| Crystal | Symmetry | Method | Remark | Result |
|---|---|---|---|---|
| tetragonal Ga3RuFe2 | P4/mmm, No. 123 | SevenNet-l3i5 (machine-learned potential) | - | conventional cell volume (6 atoms) 76.16 Å³ |
| tetragonal Zn2HgMg2Se5 | I-4m2, No. 119 | r2SCAN | - | conventional cell volume 508.3 Å³; number of atoms in the cell 20 |
| orthorhombic Sn2HfSiO8 | Cmmm, No. 65 | revTPSS | - | unit-cell volume (24 atoms) 270.0 Å³; volume per atom 11.25 Å³ |
| La2Pt2Sb | P4/mbm | r2SCAN | - | unit cell volume 247.8 Å³; number of formula units Z 2 |
| rhombohedral Cd3ZnSTe3 | R3m, No. 160 | PBEsol | - | unit-cell volume (hexagonal axes) 722.0 Å³; number of formula units Z 3 |
| InAs | - | HSE06 | - | unit cell volume 228.0 Å³; number of atoms in the cell 8; volume per atom 28.50 Å³ |
| rhombohedral V5C3P2 | R-3m, No. 166 | PET-OMAD-S (machine-learned potential) | - | unit cell volume (hexagonal axes, 30 atoms) 310.6 Å³ |
| delafossite CuInO2 | R-3m | LDA+U | - | unit cell volume (hexagonal axes) 158.8 Å³; number of atoms in the cell 12 |
| hexagonal Ag2Sr2PSb | P-6m2, No. 187 | PET-OMAD-S (machine-learned potential) | - | volume of the conventional unit cell 150.7 Å³; number of formula units Z 1; volume per atom 25.12 Å³ |
| triclinic NbAgSiS4 | P-1, No. 2 | r2SCAN+rVV10 | - | cell volume (Z = 4) 583.8 Å³ |
| trigonal NaKTeBr6 | P312, No. 149 | PET-OMAD-S (machine-learned potential) | - | volume of the unit cell (Z = 1) 323.5 Å³ |
| cubic NS2 | Im-3, No. 204 | PET-OMat-S+D3(BJ) (machine-learned potential) | - | conventional cell volume 723.5 Å³; number of formula units Z 12 |
| trigonal Al2InP3 | P3m1, No. 156 | GFN1-xTB (tight binding) | - | cell volume V 138.6 Å³; number of formula units Z 1 |
| hexagonal SiSn | P63mc, No. 186 | PBE | - | cell volume V 111.3 Å³; number of formula units Z 2; volume per atom 27.83 Å³ |
| rhombohedral ordered Cd0.75Hg0.25S | R3m, No. 160 | SG4 | - | cell volume (hexagonal axes, 24 atoms) 599.5 Å³ |
| rhombohedral GeSc2S4 | R3m, No. 160 | r2SCAN+rVV10 | - | volume of the conventional unit cell (hexagonal axes) 458.5 Å³; number of formula units Z 3 |
| tetragonal CuNiCo | I4mm, No. 107 | PBE | - | cell volume V (6 atoms) 67.79 Å³ |
| orthorhombic MgSrGe | Pnma, No. 62 | r2SCAN | - | unit cell volume (Z = 4) 309.2 Å³ |
| cubic Na3TeF | Pm-3m, No. 221 | PET-OMAD-S (machine-learned potential) | - | cell volume (Z = 1) 102.2 Å³; volume per atom 20.44 Å³ |
| RbClF6 | R-3 | r2SCAN | - | unit cell volume (hexagonal axes) 366.2 Å³; number of formula units Z 3; volume per atom 15.26 Å³ |
| tetragonal AlRuBi2O6 | P4/mmm, No. 123 | SevenNet-0 (machine-learned potential) | - | unit cell volume (Z = 1) 119.4 Å³ |
| tetragonal ZnAuMn2 | P4/mmm, No. 123 | PBEsol | - | unit cell volume (4 atoms) 57.69 Å³ |
| AgIn5Ga2 | Cmcm | r2SCAN | - | unit cell volume 748.2 Å³; number of atoms in the cell 32; volume per atom 23.38 Å³ |
| monoclinic Pd2CuF6 | C2/c, No. 15 | r2SCAN+rVV10 | - | unit-cell volume (Z = 4) 483.1 Å³; volume per atom 13.42 Å³ |
| monoclinic Ta3Ca4NaS12 | P21/c, No. 14 | r2SCAN | - | unit cell volume 2202 Å³; number of atoms in the cell 80 |
| tetragonal Nb2TiB2 | P4/mbm, No. 127 | r2SCAN | - | volume of the unit cell (10 atoms) 122.8 Å³; volume per atom 12.28 Å³ |
| Ru2Co | P-3m1 | LDA | - | cell volume (Z = 1) 36.45 Å³ |
| monoclinic V2MgCl6 | C2/m, No. 12 | r2SCAN+D3(BJ) | not the ground state | cell volume V 390.0 Å³; number of atoms in the cell 18 |
| NbMoMn3P5 | Pmn21 | r2SCAN+rVV10 | - | unit cell volume 1082 Å³; number of atoms in the cell 80 |
| Ga3Ti2AlO9 | P-3m1 | PBE | - | conventional cell volume 184.1 Å³; number of atoms in the cell 15 |
| tetragonal GaIn3N4 | I-42m, No. 121 | r2SCAN | - | unit cell volume 231.8 Å³; number of formula units Z 2 |
| Pd5NiSi6 | C2/m | PBEsol | - | cell volume V (Z = 2) 321.9 Å³ |